Computed values

## iron ruthenium silicide (Fe₂RuSi) (space group Pmmm)
r²SCAN results
smallest iron–iron separation d_min: 2.46 Å
Ru–Si nearest-neighbor distance: 2.46 Å

## intermetallic CaAu₈Al₄ (space group I4/mmm)
r²SCAN results
abs(C_Q) for Al: 4.01 MHz
Al NQR frequency ν_NQR (highest line): 1.16 MHz